Calculated properties

With r2SCAN, we obtain for Y₂IrAg [#225] a Bader volume averaged over Y sites of 15.1 Å³, a Bader volume averaged over Ir sites of 31.6 Å³ and a Bader volume averaged over Ag sites of 24.2 Å³.